DFT results

formula  space group  theory  remark  result
B1 zirconium nitride  -  LAK  -  volume of the unit cell (8 atoms) 98.92 Å³
Ba2CaV2O8  No. 166  PBE+U  -  volume of the unit cell (hexagonal axes) 609.6 Å³; number of formula units Z 3; volume per atom 15.63 Å³
BiAsSeTe2  No. 160  PBE+D3(BJ)  -  volume of the unit cell (hexagonal axes) 425.7 Å³; number of atoms in the cell 15
Ga4AlSb5  I-4  MACE-MPA-0 (machine-learned potential)  -  volume of the unit cell (20 atoms) 596.3 Å³
Hf2ScN  P63/mmc  PBEsol  -  volume of the unit cell (8 atoms) 137.8 Å³; volume per atom 17.22 Å³
manganese selenide  No. 194  PBEsol  not the ground state  volume of the unit cell 70.23 Å³; number of atoms in the cell 4
Zr3O2S  P63/mmc  r2SCAN  -  volume of the unit cell (12 atoms) 166.6 Å³; volume per atom 13.88 Å³
HfNbN2  No. 187  SevenNet-0 (machine-learned potential)  -  volume of the unit cell (Z = 1) 45.02 Å³
Ba4Po3S  No. 221  PBEsol+SOC  -  volume of the unit cell 332.7 Å³; number of atoms in the cell 8; volume per atom 41.59 Å³
Zr2NbVN4  No. 156  LDA  -  volume of the unit cell 83.82 Å³; number of atoms in the cell 8
(NH4)2ReI6  No. 225  r²SCAN+rVV10  -  volume of the unit cell 1404 Å³; number of atoms in the cell 68
rhombohedral ScCuO2  -  r2SCAN  -  volume of the unit cell (hexagonal axes) 152.5 Å³; number of atoms in the cell 12
Au2BiAsO8  No. 5  CHGNet 0.3.0 (machine-learned potential)  -  volume of the unit cell (24 atoms) 406.5 Å³
AuInMoS4  No. 3  r²SCAN+rVV10  -  volume of the unit cell (56 atoms) 1265 Å³
yttrium(III) selenide  No. 71  r2SCAN  -  volume of the unit cell 293.8 Å³; number of formula units Z 2
In2PSb  No. 156  r2SCAN  -  volume of the unit cell 121.2 Å³; number of formula units Z 1; volume per atom 30.31 Å³
Ti3Mo5  No. 44  PBEsol  -  volume of the unit cell 245.5 Å³; number of formula units Z 2; volume per atom 15.34 Å³
CuAu-ordered Ga2AsP  -  PET-OMAD-S (machine-learned potential)  -  volume of the unit cell 85.48 Å³; number of formula units Z 1
WMoCSi  No. 156  PBEsol  -  volume of the unit cell 49.44 Å³; number of formula units Z 1
Ag2HgSnTe4  No. 121  r2SCAN  -  volume of the unit cell (Z = 2) 544.0 Å³
Zr3VO8  No. 221  MACE-MPA-0 (machine-learned potential)  -  volume of the unit cell (12 atoms) 131.7 Å³; volume per atom 10.97 Å³
Ca2MgAsSb  No. 36  PBEsol  -  volume of the unit cell 542.6 Å³; number of atoms in the cell 20
zircon-type hafnium silicate  -  vdW-DF-cx  -  volume of the unit cell (24 atoms) 259.6 Å³; volume per atom 10.82 Å³
Zr2Se3  C2/m  r²SCAN+rVV10  -  volume of the unit cell 457.6 Å³; number of atoms in the cell 20